Simulation summary

fcc titanium; DFT (r2SCAN); conventional cell volume: 69.48 Å³; number of atoms in the cell: 4
GaMn2Ti (Fm-3m); DFT (r2SCAN) (remark: doubtful); conventional cell volume (16 atoms): 228.9 Å³; volume per atom: 14.31 Å³
Hf3Si (Pm-3m); DFT-PBE; conventional cell volume (4 atoms): 78.04 Å³
thallium fluorosilicate (Fm-3m); DFT (r2SCAN); conventional cell volume: 596.5 Å³; number of atoms in the cell: 36; volume per atom: 16.57 Å³